Simulation summary

| Compound | Space group | Functional | Result |
|---|---|---|---|
| Zr3GaC | Cmcm, No. 63 | DFT (r2SCAN) | unit cell volume (20 atoms) 356.8 Å³ |
| TaSiC2 | P3m1, No. 156 | PET-OMat-S (machine-learned potential) | unit cell volume (12 atoms) 148.5 Å³ |
| Mg4Te3S | P-4m2, No. 115 | r2SCAN+rVV10 | unit cell volume 241.9 Å³; number of formula units Z 1 |
| Al4As3Sb | P-4m2 | GFN1-xTB (tight binding) | unit cell volume 180.5 Å³; number of atoms in the cell 8 |